Calculated properties

We ran r²SCAN+U on Mg6MnO8 (Fm-3m) and found that its cell volume V is 585.6 Å³ and its number of formula units Z is 4.

We ran PBEsol on HgSe (R3m) and found that its cell volume V (hexagonal axes) is 697.1 Å³ and its number of atoms in the cell is 24.

When Ge2Sb2S2Te3 (Cm) is calculated with r2SCAN, the cell volume V is 542.2 Å³ and the number of atoms in the cell is 18.

When Mg₂HgSeTe₂ (Cm) is calculated with PBEsol, the cell volume V (Z = 2) is 375.1 Å³.

We ran r2SCAN on MgHg5S6 (Cm) and found that its cell volume V is 611.2 Å³ and its number of atoms in the cell is 24.

When Sc₂Cd (I4/mmm) is calculated with MACE-MPA-0 (machine-learned potential), the cell volume V (Z = 2) is 140.5 Å³ and the volume per atom is 23.41 Å³.

We ran r²SCAN+rVV10 on Zr₄O (R-3) and found that its cell volume V (hexagonal axes, Z = 9) is 853.6 Å³.

We ran r2SCAN on Re₄Tc (R-3m) and found that its cell volume V (hexagonal axes, Z = 6) is 439.2 Å³.

We ran PET-OMAD-S (machine-learned potential) on Si₂Ge₂C (Cm) and found that its cell volume V is 330.8 Å³ and its number of formula units Z is 4.

When Cu6Hf2TiAs6 (P-31m) is calculated with r2SCAN, the cell volume V is 249.2 Å³ and the number of formula units Z is 1.

When Cu3Al (P63/mmc) is calculated with EAM (force field), the cell volume V (Z = 2) is 105.8 Å³.

We ran PET-MAD-S 1.6 (machine-learned potential) on ordered Au₂PbAsP₀.₅Sb₀.₅ (Cm) and found that its cell volume V is 507.0 Å³ and its number of atoms in the cell is 20.